r2SCAN predicts that K2CdPt2O6 (C2/m) has a bulk modulus K of 87 GPa.